{"formula": "Ba2CuAuO4", "sg": "P4/mmm, no. 123", "xc": "r2SCAN meta-GGA", "lowest optical phonon at the zone centre (negative if imaginary) [cm⁻¹]": 72.02}